{"compound": "D03 Fe3Co", "space_group": "Fm-3m", "system": "at 300 K", "method": "r²SCAN", "median MFP of heat-carrying phonons [nm]": 56, "thermal-conductivity-weighted median phonon group velocity [km s⁻¹]": 2.9, "median relaxation time τ of the heat carriers [ps]": 17}
{"compound": "ordered Mg0.125Zn0.875O", "space_group": "Cm", "system": "at 600 K", "method": "r²SCAN", "median MFP of heat-carrying phonons [nm]": 62, "thermal-conductivity-weighted median phonon group velocity [km s⁻¹]": 2.7, "median relaxation time τ of the heat carriers [ps]": 19}
{"compound": "Ba6Mg7H26", "space_group": "Immm", "system": "at 300 K", "method": "r²SCAN", "median MFP of heat-carrying phonons [nm]": 43, "thermal-conductivity-weighted median phonon group velocity [km s⁻¹]": 2.6, "median relaxation time τ of the heat carriers [ps]": 19}
{"compound": "Au2S", "space_group": "Pn-3m", "system": "at 300 K", "method": "r²SCAN", "median MFP of heat-carrying phonons [nm]": 6.6, "thermal-conductivity-weighted median phonon group velocity [km s⁻¹]": 1.3, "median relaxation time τ of the heat carriers [ps]": 4.6}
{"compound": "AgS2", "space_group": "C2/m", "system": "at 600 K", "method": "r²SCAN+rVV10", "median MFP of heat-carrying phonons [nm]": 8.7, "thermal-conductivity-weighted median phonon group velocity [km s⁻¹]": 1.8, "median relaxation time τ of the heat carriers [ps]": 4.4}
{"compound": "PdO2", "space_group": "R-3m", "system": "at 600 K", "method": "r²SCAN+rVV10", "median MFP of heat-carrying phonons [nm]": 95, "thermal-conductivity-weighted median phonon group velocity [km s⁻¹]": 4.7, "median relaxation time τ of the heat carriers [ps]": 15}
{"compound": "CaLa2Se4", "space_group": "P2/m", "system": "at 600 K", "method": "r²SCAN+rVV10", "median MFP of heat-carrying phonons [nm]": 11, "thermal-conductivity-weighted median phonon group velocity [km s⁻¹]": 1.8, "median relaxation time τ of the heat carriers [ps]": 6.1}
{"compound": "hexagonal perovskite RbMgH3", "space_group": "P63/mmc", "system": "at 300 K", "method": "r²SCAN", "median MFP of heat-carrying phonons [nm]": 90, "thermal-conductivity-weighted median phonon group velocity [km s⁻¹]": 2.8, "median relaxation time τ of the heat carriers [ps]": 32}